Within r²SCAN, Y8CSe3S3 (space group R-3m) is found to have a resistivity times mean free path along worst axis of 45.5 ×10⁻¹⁶ Ω m².
YSc3Au2 (space group Pmc21, orthorhombic) was studied in r²SCAN, where its resistivity times mean free path along worst axis equals 47.4 ×10⁻¹⁶ Ω m².
CaIrCuSi2 (space group I-4m2, tetragonal) was studied in r²SCAN, where its resistivity times mean free path along worst axis equals 14.6 ×10⁻¹⁶ Ω m².
Within r²SCAN, TaMn4Ni15 (space group P4/mmm, tetragonal) is found to have a resistivity times mean free path along worst axis of 31.8 ×10⁻¹⁶ Ω m² and a spin polarisation of current of 15 %.
Within r²SCAN, LaAuGa3 (space group I-4m2, tetragonal) is found to have a resistivity times mean free path along worst axis of 22.1 ×10⁻¹⁶ Ω m².
V6Mo5Sb (space group Immm) was studied in r²SCAN, where its resistivity times mean free path along worst axis equals 20.5 ×10⁻¹⁶ Ω m².
Within r²SCAN, Pd4Pt4Zn (space group I4/mmm, tetragonal) is found to have a resistivity times mean free path along worst axis of 7.66 ×10⁻¹⁶ Ω m².
Within r²SCAN, Sc6P5 (space group C2/m) is found to have a resistivity times mean free path along worst axis of 37.5 ×10⁻¹⁶ Ω m².
Within r²SCAN, AgTeF6 (space group P-31c, trigonal) is found to have a resistivity times mean free path along worst axis of 50.3 ×10⁻¹⁶ Ω m².
Within r²SCAN, Pd5AgZn4 (space group P4/mmm, tetragonal) is found to have a resistivity times mean free path along worst axis of 13.3 ×10⁻¹⁶ Ω m².
Within r²SCAN+rVV10, CuIrTe4 (space group C2/m, monoclinic) is found to have a resistivity times mean free path along worst axis of 38.4 ×10⁻¹⁶ Ω m².
Within r²SCAN, TiMnGa4 (space group P4/mmm, tetragonal) is found to have a resistivity times mean free path along worst axis of 105 ×10⁻¹⁶ Ω m².
Within r²SCAN, CaHfTiPt2 (space group I-4m2, tetragonal) is found to have a resistivity times mean free path along worst axis of 31.1 ×10⁻¹⁶ Ω m².
Within r²SCAN, Zr2Au6Zn (space group C2/m, monoclinic) is found to have a resistivity times mean free path along worst axis of 28.4 ×10⁻¹⁶ Ω m².
IrPtB (space group P21/m, monoclinic) was studied in r²SCAN, where its resistivity times mean free path along worst axis equals 11.3 ×10⁻¹⁶ Ω m².
La2CuAu (space group Amm2, orthorhombic) was studied in r²SCAN, where its resistivity times mean free path along worst axis equals 19.6 ×10⁻¹⁶ Ω m².
Mg3ZnBi (space group P21/m, monoclinic) was studied in r²SCAN, where its resistivity times mean free path along worst axis equals 32.1 ×10⁻¹⁶ Ω m².
Within r²SCAN, MgHf5 (space group P-62m) is found to have a resistivity times mean free path along worst axis of 32.1 ×10⁻¹⁶ Ω m².
Ti3P2S8 (space group P-3m1, trigonal) was studied in r²SCAN+rVV10, where its resistivity times mean free path along worst axis equals 113 ×10⁻¹⁶ Ω m² and its spin polarisation of current equals 100 %.
Within r²SCAN, NbRu6Al5 (space group Cmmm, orthorhombic) is found to have a resistivity times mean free path along worst axis of 12.3 ×10⁻¹⁶ Ω m².
Pd4PtAg (space group Fddd, orthorhombic) was studied in r²SCAN, where its resistivity times mean free path along worst axis equals 15.4 ×10⁻¹⁶ Ω m² and its spin polarisation of current equals 17 %.
Sr2ZnInN (space group P21/m) was studied in r²SCAN+rVV10, where its resistivity times mean free path along worst axis equals 306 ×10⁻¹⁶ Ω m².
Zn5Ga (space group P4/mmm, tetragonal) was studied in r²SCAN, where its resistivity times mean free path along worst axis equals 8.47 ×10⁻¹⁶ Ω m².
Within r²SCAN, Pt6Ag5 (space group C2/m, monoclinic) is found to have a resistivity times mean free path along worst axis of 24.5 ×10⁻¹⁶ Ω m².